{"formula": "MoGaO3", "sg": "C2/c, monoclinic", "case": "at 600 K", "xc": "r2SCAN+U", "50% thermal conductivity accumulation frequency at 100 nm grain size [1/cm]": 73, "90% thermal conductivity accumulation frequency at 100 nm grain size [1/cm]": 217}
{"formula": "MnCr2S4", "sg": "C2/m", "case": "at 300 K", "xc": "DFT-r2SCAN", "50% thermal conductivity accumulation frequency at 100 nm grain size [1/cm]": 93, "90% thermal conductivity accumulation frequency at 100 nm grain size [1/cm]": 204}
{"formula": "BeO (beryllium monoxide)", "sg": "P63/m, hexagonal", "case": "at 300 K", "xc": "DFT-r2SCAN", "50% thermal conductivity accumulation frequency at 100 nm grain size [1/cm]": 243, "90% thermal conductivity accumulation frequency at 100 nm grain size [1/cm]": 522}
{"formula": "Ba3Ge6O12N2", "sg": "P-3, trigonal", "case": "at 600 K", "xc": "DFT-r2SCAN", "50% thermal conductivity accumulation frequency at 100 nm grain size [1/cm]": 47, "90% thermal conductivity accumulation frequency at 100 nm grain size [1/cm]": 321}
{"formula": "ordered ZnGe0.5Si0.5As2", "sg": "I-4, tetragonal", "case": "at 600 K", "xc": "DFT-r2SCAN", "50% thermal conductivity accumulation frequency at 100 nm grain size [1/cm]": 63, "90% thermal conductivity accumulation frequency at 100 nm grain size [1/cm]": 144}
{"formula": "Al2CO (aluminium monoxycarbide)", "sg": "Pna21, orthorhombic", "case": "at 600 K", "xc": "DFT-r2SCAN", "50% thermal conductivity accumulation frequency at 100 nm grain size [1/cm]": 181, "90% thermal conductivity accumulation frequency at 100 nm grain size [1/cm]": 357}
{"formula": "GeSeS", "sg": "Pmm2, orthorhombic", "case": "at 300 K", "xc": "r2SCAN+rVV10", "50% thermal conductivity accumulation frequency at 100 nm grain size [1/cm]": 73, "90% thermal conductivity accumulation frequency at 100 nm grain size [1/cm]": 141}
{"formula": "InMnMgO4", "sg": "P4122, tetragonal", "case": "at 600 K", "xc": "r2SCAN+U", "50% thermal conductivity accumulation frequency at 100 nm grain size [1/cm]": 81, "90% thermal conductivity accumulation frequency at 100 nm grain size [1/cm]": 228}
{"formula": "aeschynite-type WCrYO6", "case": "at 300 K", "xc": "r2SCAN+U", "50% thermal conductivity accumulation frequency at 100 nm grain size [1/cm]": 81, "90% thermal conductivity accumulation frequency at 100 nm grain size [1/cm]": 192}
{"formula": "cubic perovskite VRbF3", "case": "at 300 K", "xc": "r2SCAN+U", "50% thermal conductivity accumulation frequency at 100 nm grain size [1/cm]": 146, "90% thermal conductivity accumulation frequency at 100 nm grain size [1/cm]": 294}
{"formula": "WCuBa2O6", "sg": "I4/mmm, tetragonal", "case": "at 300 K", "xc": "DFT-r2SCAN", "50% thermal conductivity accumulation frequency at 100 nm grain size [1/cm]": 96, "90% thermal conductivity accumulation frequency at 100 nm grain size [1/cm]": 340}
{"formula": "NdSr2SbO6", "sg": "P21/c, monoclinic", "case": "at 600 K", "xc": "DFT-r2SCAN", "50% thermal conductivity accumulation frequency at 100 nm grain size [1/cm]": 61, "90% thermal conductivity accumulation frequency at 100 nm grain size [1/cm]": 339}
{"formula": "Ba3Ga2Ge4O14", "sg": "P321", "case": "at 300 K", "xc": "DFT-r2SCAN", "50% thermal conductivity accumulation frequency at 100 nm grain size [1/cm]": 57, "90% thermal conductivity accumulation frequency at 100 nm grain size [1/cm]": 177}
{"formula": "beta-NaFeO2-type lithium selenoindate", "case": "at 300 K", "xc": "r2SCAN+rVV10", "50% thermal conductivity accumulation frequency at 100 nm grain size [1/cm]": 39, "90% thermal conductivity accumulation frequency at 100 nm grain size [1/cm]": 80}
{"formula": "MnPO4 (manganese(III) orthophosphate)", "sg": "C2/c, monoclinic", "case": "at 600 K", "xc": "r2SCAN+U", "50% thermal conductivity accumulation frequency at 100 nm grain size [1/cm]": 101, "90% thermal conductivity accumulation frequency at 100 nm grain size [1/cm]": 345}
{"formula": "TiGe2O6", "sg": "C2/c, monoclinic", "case": "at 600 K", "xc": "DFT-r2SCAN", "50% thermal conductivity accumulation frequency at 100 nm grain size [1/cm]": 123, "90% thermal conductivity accumulation frequency at 100 nm grain size [1/cm]": 499}
{"formula": "SrGaS3", "sg": "P-1", "case": "at 600 K", "xc": "DFT-r2SCAN", "50% thermal conductivity accumulation frequency at 100 nm grain size [1/cm]": 43, "90% thermal conductivity accumulation frequency at 100 nm grain size [1/cm]": 123}
{"formula": "Tb2NiMnO6", "sg": "P21/c", "case": "at 300 K", "xc": "r2SCAN+U", "50% thermal conductivity accumulation frequency at 100 nm grain size [1/cm]": 75, "90% thermal conductivity accumulation frequency at 100 nm grain size [1/cm]": 245}
{"formula": "Na3BiO4", "sg": "P2/c", "case": "at 300 K", "xc": "DFT-r2SCAN", "50% thermal conductivity accumulation frequency at 100 nm grain size [1/cm]": 64, "90% thermal conductivity accumulation frequency at 100 nm grain size [1/cm]": 323}
{"formula": "Sr3SeO6", "sg": "P21/c, monoclinic", "case": "at 300 K", "xc": "DFT-r2SCAN", "50% thermal conductivity accumulation frequency at 100 nm grain size [1/cm]": 66, "90% thermal conductivity accumulation frequency at 100 nm grain size [1/cm]": 229}
{"formula": "Ce3CdAlS7", "sg": "P63", "case": "at 300 K", "xc": "DFT-r2SCAN", "50% thermal conductivity accumulation frequency at 100 nm grain size [1/cm]": 36, "90% thermal conductivity accumulation frequency at 100 nm grain size [1/cm]": 105}
{"formula": "strontium magnesium molybdenum oxide double perovskite", "sg": "P21/c, monoclinic", "case": "at 300 K", "xc": "DFT-r2SCAN", "50% thermal conductivity accumulation frequency at 100 nm grain size [1/cm]": 105, "90% thermal conductivity accumulation frequency at 100 nm grain size [1/cm]": 370}
{"formula": "SnGa4Sb2Te", "sg": "I-42m, tetragonal", "case": "at 300 K", "xc": "r2SCAN+rVV10", "50% thermal conductivity accumulation frequency at 100 nm grain size [1/cm]": 59, "90% thermal conductivity accumulation frequency at 100 nm grain size [1/cm]": 104}
{"formula": "CoMnCrO4", "sg": "P4122", "case": "at 600 K", "xc": "r2SCAN+U", "50% thermal conductivity accumulation frequency at 100 nm grain size [1/cm]": 108, "90% thermal conductivity accumulation frequency at 100 nm grain size [1/cm]": 290}
{"formula": "InScLa2O6", "sg": "P21/c, monoclinic", "case": "at 300 K", "xc": "DFT-r2SCAN", "50% thermal conductivity accumulation frequency at 100 nm grain size [1/cm]": 67, "90% thermal conductivity accumulation frequency at 100 nm grain size [1/cm]": 185}
{"formula": "TiRhBi", "sg": "F-43m", "case": "at 300 K", "xc": "DFT-r2SCAN", "50% thermal conductivity accumulation frequency at 100 nm grain size [1/cm]": 65, "90% thermal conductivity accumulation frequency at 100 nm grain size [1/cm]": 164}
{"formula": "lithiotantite (Ta3LiO8)", "case": "at 300 K", "xc": "DFT-r2SCAN", "50% thermal conductivity accumulation frequency at 100 nm grain size [1/cm]": 58, "90% thermal conductivity accumulation frequency at 100 nm grain size [1/cm]": 156}
{"formula": "ordered Rb0.5K1.5AuAs", "sg": "Pm, monoclinic", "case": "at 300 K", "xc": "r2SCAN+rVV10", "50% thermal conductivity accumulation frequency at 100 nm grain size [1/cm]": 30, "90% thermal conductivity accumulation frequency at 100 nm grain size [1/cm]": 101}
{"formula": "delafossite-type CuNdO2", "case": "at 300 K", "xc": "DFT-r2SCAN", "50% thermal conductivity accumulation frequency at 100 nm grain size [1/cm]": 66, "90% thermal conductivity accumulation frequency at 100 nm grain size [1/cm]": 175}
{"formula": "half-Heusler TiNiSn", "sg": "F-43m", "case": "at 600 K", "xc": "DFT-r2SCAN", "50% thermal conductivity accumulation frequency at 100 nm grain size [1/cm]": 84, "90% thermal conductivity accumulation frequency at 100 nm grain size [1/cm]": 143}
{"formula": "Cd2HgTe2Se", "sg": "Cmc21, orthorhombic", "case": "at 300 K", "xc": "r2SCAN+rVV10", "50% thermal conductivity accumulation frequency at 100 nm grain size [1/cm]": 31, "90% thermal conductivity accumulation frequency at 100 nm grain size [1/cm]": 80}
{"formula": "SnBiSbO6", "sg": "P-31c, trigonal", "case": "at 300 K", "xc": "DFT-r2SCAN", "50% thermal conductivity accumulation frequency at 100 nm grain size [1/cm]": 81, "90% thermal conductivity accumulation frequency at 100 nm grain size [1/cm]": 339}